Crystal	Space group	System	Functional	Result
rock salt indium monotelluride	-	iodine substituting for tellurium, site fraction 1/16	DFT (PBEsol)	DOS within ~0.4 eV of EF 0.447 states/eV per atom
Ba3FeBi2O9	P-3m1	-	r2SCAN meta-GGA	DOS within ~0.4 eV of EF 0.083 states/eV per atom; spin polarization near the Fermi level -22.34 %; largest local magnetic moment (spin contribution) 3.872 Bohr magnetons
monoclinic Rh2Pt4In7Sn	#6	+1.6% axial strain along [100] at fixed cross-section	DFT (PBEsol)	DOS within ~0.4 eV of EF 0.516 states/eV per atom; ΔE vs. the undeformed cell 1.962 meV per atom; tension-positive uniaxial stress 1.888 GPa
MgIn2Bi	P4/mmm	Tl substituting for In, 1 in 16	HSE06 hybrid DFT	DOS within ~0.4 eV of EF 0.379 states/eV per atom
rhombohedral Y2Zn17	#166	-	DFT-LDA	DOS within ~0.4 eV of EF 0.244 states/eV per atom
trigonal Cr4TiSe8	#164	tellurium substituting for selenium (4-fold site), site fraction 1/16	r2SCAN meta-GGA	DOS within ~0.4 eV of EF 0.304 states/eV per atom; spin polarization near the Fermi level 55.82 %; total spin magnetic moment of the cell 23.85 Bohr magnetons; largest local magnetic moment (spin contribution) 3.149 Bohr magnetons
orthorhombic Sr2MgGa3Sn4	#21	bismuth substituting for tin (site 1 of 3), site fraction 1/12	r2SCAN meta-GGA	DOS within ~0.4 eV of EF 0.306 states/eV per atom
rhombohedral Mg2ScPd9	#166	-	AM05	DOS within ~0.4 eV of EF 0.649 states/eV per atom
rhombohedral Mg4PdAg2	#166	-	HSEsol	DOS within ~0.4 eV of EF 0.283 states/eV per atom
rhombohedral Cd5Sn3Se8	#166	-1.5% equibiaxial strain in (0001)	DFT-LDA	DOS within ~0.4 eV of EF 0.142 states/eV per atom; ΔE vs. the undeformed cell 3.272 meV per atom; average in-plane stress (tensile positive) -1.508 GPa
hexagonal TaW2MoP4	#187	-	r2SCAN meta-GGA	DOS within ~0.4 eV of EF 0.385 states/eV per atom
hexagonal HfZrCu2Ga2	#187	+1% axial strain along [0001] at fixed cross-section	r2SCAN meta-GGA	DOS within ~0.4 eV of EF 0.624 states/eV per atom; ΔE vs. the undeformed cell 0.597 meV per atom; tension-positive uniaxial stress 1.603 GPa